Calculated properties

r2SCAN+rVV10 run on As₃₇Ga₂₃S₄₀ glass (remark: a learned potential made the glass) finished: Born effective charge averaged over As atoms = 0.41 e, Born effective charge averaged over Ga atoms = 2.68 e, Born effective charge averaged over S atoms = -1.92 e
r2SCAN+rVV10 run on Ge₃₉Si₁₇Se₄₄ glass (remark: a learned potential made the glass) finished: Born effective charge averaged over Ge atoms = 1.03 e, Born effective charge averaged over Se atoms = -1.65 e, Born effective charge averaged over Si atoms = 1.89 e
r2SCAN+rVV10 run on Ge₂₃As₇Se₃₉S₃₁ glass (remark: a learned potential made the glass) finished: Born effective charge averaged over As atoms = 1.76 e, Born effective charge averaged over Ge atoms = 2.46 e, Born effective charge averaged over S atoms = -1.18 e, Born effective charge averaged over Se atoms = -0.81 e
r2SCAN+rVV10 run on 54HfO₂–46SrO glass (mol%) (remark: a learned potential made the glass) finished: Born effective charge averaged over Hf atoms = 4.48 e, Born effective charge averaged over O atoms = -2.32 e, Born effective charge averaged over Sr atoms = 2.51 e
r2SCAN+rVV10 run on Sb₄₅Ge₆Se₄₉ glass (remark: a learned potential made the glass) finished: Born effective charge averaged over Ge atoms = 2.42 e, Born effective charge averaged over Sb atoms = 2.01 e, Born effective charge averaged over Se atoms = -2.13 e